Y6Bi2SbTe3 in C2/m, (001) surface, ending in half a plane of Y over Te and Y by r2SCAN+rVV10 → work function Φ 3.22 eV
Bi2PtAuO7(001) slab in Imma by r2SCAN → work function Φ 4.93 eV
SrPdGe3(101) slab in I4mm, outermost layer Sr, subsurface Ge by r2SCAN → work function Φ 2.35 eV
Ni2CuAl5 in R3m, (11-20) surface, 6.9 Å film by r2SCAN+rVV10 → work function Φ 4.37 eV
CaLa5In3(10-10) slab in P-62m, outermost layer La2In, subsurface CaLaIn by r2SCAN → work function Φ 3.20 eV
Er2Y2Fe2NiCuC4 in P-4m2, (001) surface by r2SCAN → work function Φ 2.13 eV
V4Ga2N in I41/amd, (100) surface by r2SCAN → work function Φ 4.27 eV
Nb2CSe2 in R-3m, sheet, 2 layers by r2SCAN+D3(BJ) (remark: doubtful: the differences between the cells may be largely numerical noise or rounding) → work function Φ 5.18 eV
Zr2TiC2(010) slab in C2/m by r2SCAN → work function Φ 3.58 eV
K2NaZnF6, (110) slab, thickness of about 9 Å, with substitution of the outermost F by Br by BEEF-vdW (remark: doubtful) → work function Φ 6.58 eV
Cu2ScO4(110) slab in C2/c, outermost layer half a layer of Cu, subsurface ScO by r2SCAN → work function Φ 5.82 eV
Y4NbN5(110) slab in I4, 10.6 Å slab by r2SCAN → work function Φ 2.22 eV